First-principles data

We ran r2SCAN meta-GGA on monoclinic K₃O₈P₂Sm (P2₁/m) (remark: 4f levels left out) and found that its E above hull is 0.0 meV atom⁻¹ and its theoretical density is 3.84 g/cm³.
When monoclinic Au₂K₂NpSe₄ (C2/m) is calculated with r²SCAN+rVV10, the E above hull is 38 meV atom⁻¹, the atomization energy per atom is 3.87 eV per atom, the theoretical density is 7.32 g/cm³ and the DFT+SOC formation energy is -1.059 eV per atom.